Calculated properties

| Formula | Space group | Theory | Reflectance (450 nm) [%] | Reflectance (550 nm) [%] | Reflectance (633 nm) [%] | Reflectance (650 nm) [%] |
|---|---|---|---|---|---|---|
| Nb2S | P4/nmm, No. 129 | r2SCAN+rVV10 | 51 | 53 | 55 | 56 |